Simulation summary

r2SCAN shifted to the HSE06 gap gives MnRh₅S₈ [F4̄3m, cubic] a refractive index at long wavelengths of 4.50, an electronic permittivity of 20.3, a refractive index at 589 nm of 3.08, an onset of direct absorption at 1 per μm of 1.11 eV, a theoretical onset above band gap of 0.15 eV and an onset of direct absorption at 10 per μm of 1.21 eV. r2SCAN+rVV10 shifted to the HSE06 gap predicts that Gd₂SnAt₂ [P3̄m1, trigonal] has a refractive index at long wavelengths of 3.75, an electronic permittivity of 14.1, a refractive index at 589 nm of 2.53, a birefringence at long wavelengths of 1.060, a birefringence at 589 nm of 1.388 and an onset of direct absorption at 1 per μm of 0.68 eV. r2SCAN+rVV10 shifted to the HSE06 gap predicts that CuV₂F₁₂ [P1̄, triclinic] has a refractive index at long wavelengths of 1.75, an electronic permittivity of 3.05, a refractive index at 589 nm of 1.79, a birefringence at long wavelengths of 0.069, a birefringence at 589 nm of 0.075 and a Abbe number of 24. r2SCAN+rVV10 shifted to the HSE06 gap gives C₁₃H₁₀N₂O₆S [P1̄, triclinic] a refractive index at long wavelengths of 1.84, an electronic permittivity of 3.38, a refractive index at 589 nm of 1.91, a birefringence at long wavelengths of 0.231, a birefringence at 589 nm of 0.238 and a Abbe number of 13.